First-principles data

monoclinic ThAcPS3 in P21/m; r²SCAN; net magnetization 0.00 Bohr magnetons per atom
InPBr in P-3m1; r2SCAN+rVV10; net magnetization 0.00 Bohr magnetons per atom
orthorhombic VMgLiO4 in Cmcm; PBE; net magnetization 0.00 Bohr magnetons per atom
orthorhombic Fe2CuCaO5 in Cmcm; r²SCAN; net magnetization 0.00 Bohr magnetons per atom
orthorhombic HfCs2Se2S in C2221; r2SCAN+rVV10; net magnetization 0.00 Bohr magnetons per atom
tetragonal OsO2F in P4/mmm; r2SCAN+rVV10; net magnetization 0.00 Bohr magnetons per atom
hexagonal ScSe in P63/mmc; r2SCAN+rVV10; net magnetization 0.00 Bohr magnetons per atom
monoclinic ZrCu2K2S4 in C2/m; r2SCAN+rVV10; net magnetization 0.00 Bohr magnetons per atom
rock-salt YN in Fm-3m; PBEsol; net magnetization 0.00 Bohr magnetons per atom
tetragonal Cr2CaAs2 in I4/mmm; r²SCAN; net magnetization 0.00 Bohr magnetons per atom
tetragonal Fr2PoI4Br2 in I4/mmm; r2SCAN+rVV10; net magnetization 0.00 Bohr magnetons per atom
monoclinic HgCs2Te2 in C2/m; PBE; net magnetization 0.00 Bohr magnetons per atom
triclinic Al2Be2Mn in P-1; r²SCAN; net magnetization 0.00 Bohr magnetons per atom
tetragonal YNaF4 in P4/mmm; r²SCAN; net magnetization 0.00 Bohr magnetons per atom
chalcopyrite InLiSe2; PBE; net magnetization 0.00 Bohr magnetons per atom
hexagonal CdBaGe in P63/mmc; r²SCAN; net magnetization 0.00 Bohr magnetons per atom